Simulation summary

[PBEsol+DMFT] D019 Ti3Sn [P6_3/mmc], +0.75% axial strain in the [0001] direction: Sommerfeld coefficient = 14.764 mJ/(mol K²)
[PBEsol+DMFT] fluorite-type nickel disilicide (NiSi2), under +6.75% shear between [110] and [001]: Sommerfeld coefficient = 2.265 mJ/(mol K²)
[PBEsol+DMFT] corundum-type V2O3 [R-3c]: Sommerfeld coefficient = 79.00 mJ/(mol K²)
[PBEsol+DMFT] HfTa2VC3 [R3m], +1% biaxial strain in the (0001) plane: Sommerfeld coefficient = 17.710 mJ/(mol K²)
[PBEsol+DMFT] NiGe2 (nickel digermanide) [C2/m], +3% axial strain in the [100] direction: Sommerfeld coefficient = 2.670 mJ/(mol K²)
[PBEsol+DMFT] LaNiAs [P6_3/mmc]: Sommerfeld coefficient = 3.078 mJ/(mol K²)
[PBEsol+DMFT] Zr2Co2NiIr [C2/m]: Sommerfeld coefficient = 22.536 mJ/(mol K²)
[PBEsol+DMFT] VTa [P4/nmm], at the lattice parameters of VW: Sommerfeld coefficient = 8.074 mJ/(mol K²)